Calculated properties

Task: estimate the r2SCAN+rVV10 result for Al2FeNiS5 [Pnma].
Answer: volume of the conventional unit cell (Z = 4) 664.6 Å³ and volume per atom 18.46 Å³